Calculated properties

formula & symmetry & functional & result \\
\hline
PdCoAs & P4/nmm & r²SCAN & cell volume V 82.19 Å³; number of atoms in the cell 6 \\
ZrAu2Zn & Fm-3m & r²SCAN & cell volume V 284.5 Å³; number of atoms in the cell 16 \\
rutile stannic oxide & P4₂/mnm & LDA & cell volume V (Z = 2) 71.58 Å³; volume per atom 11.93 Å³ \\
Cu₄SbAs & P4mm & PBE & cell volume V 93.51 Å³; number of formula units Z 1 \\
K2NiF4-type dibarium stannate & - & MACE-MPA-0 (machine-learned potential) & cell volume V (Z = 2) 238.2 Å³ \\
Pt₂Si₃ & P6₃/mmc & PET-OMat-S (machine-learned potential) & cell volume V (Z = 2) 163.0 Å³ \\
lonsdaleite (C) & P63/mmc & PBEsol & cell volume V 22.45 Å³; number of atoms in the cell 4 \\
body-centered cubic elemental sodium & - & BEEF-vdW & cell volume V (2 atoms) 73.82 Å³; volume per atom 36.91 Å³ \\